We ran HSE06 on Ti2Sc2LiN5 (No. 76) and found that its cell volume is 406.4 Å³ and its number of atoms in the cell is 40.
We ran r2SCAN on Hf2AlN MAX phase (P63/mmc) and found that its cell volume (8 atoms) is 125.0 Å³.
When thortveitite-type In2Ge2O7 (C2/m) is calculated with r2SCAN, the cell volume is 286.7 Å³ and the number of atoms in the cell is 22.
When CaCsBr2I (No. 51) is calculated with AM05, the cell volume is 392.3 Å³, the number of formula units Z is 2 and the volume per atom is 39.23 Å³.
When AlAgPtIr (No. 99) is calculated with SevenNet-l3i5 (machine-learned potential), the cell volume (Z = 1) is 61.95 Å³ and the volume per atom is 15.49 Å³.
We ran r2SCAN+rVV10 on TaNI (No. 59) and found that its cell volume (Z = 2) is 130.7 Å³.
When FeCa3O5 (No. 194) is calculated with r2SCAN, the cell volume is 230.9 Å³ and the number of atoms in the cell is 18.
We ran r2SCAN on ThMnSe3 (No. 63) and found that its cell volume is 485.0 Å³ and its number of formula units Z is 4.